Computed values

| Compound | Space group | Theory | States at the Fermi level [per eV per atom] |
|---|---|---|---|
| Mg3Hf2 | R-3m | r²SCAN | 0.40 |
| Ba4O12Sn3Y | Im-3m, No. 229 | r²SCAN | 0.37 |
| Al3Pd12V | P4/mmm, No. 123 | r²SCAN | 0.67 |
| AgCuPuS3 | P-1, No. 2 | r²SCAN | 0.39 |
| Ta5Nb4Ir | P4/mmm | r²SCAN | 1.10 |
| Al2CCoTa3 | Fd-3m, No. 227 | r²SCAN | 0.38 |
| CeSe6Sr2Tl3 | C2/m, No. 12 | r²SCAN+rVV10 | 0.58 |
| AsO12Sc6 | R-3, No. 148 | r²SCAN | 0.40 |
| Ba2Ag2Br | R-3m | r²SCAN+rVV10 | 0.70 |
| NO3Zr8 | C2/m, No. 12 | r²SCAN | 0.27 |
| Ni3Ti2Zn | P-3m1, No. 164 | r²SCAN | 0.76 |
| Pb3Sc5 | P6_3/mcm, No. 193 | r²SCAN | 0.57 |
| GeNb2Se6 | C2/m, No. 12 | r²SCAN+rVV10 | 0.37 |
| YPt2Zn2 | I4/mmm | r²SCAN | 0.40 |
| Cu2InSc8 | C2/m, No. 12 | r²SCAN | 0.64 |
| Ag2La2Pd | Amm2, No. 38 | r²SCAN | 0.60 |
| Cu2Sn4Y3 | C2/m, No. 12 | r²SCAN | 0.39 |
| AgCoTe4 | C2/m, No. 12 | r²SCAN+rVV10 | 0.31 |
| In4NiRh3 | I4/mmm, No. 139 | r²SCAN | 0.53 |
| CoPtV | Cmcm, No. 63 | r²SCAN | 0.90 |
| ZrRu4Al3 | P4/mmm | r²SCAN | 0.73 |
| In5Mg8Pt | I-4m2, No. 119 | r²SCAN | 0.33 |
| AlScSi | P-62m, No. 189 | r²SCAN | 0.38 |
| Au4MgPd3 | C222, No. 21 | r²SCAN | 0.34 |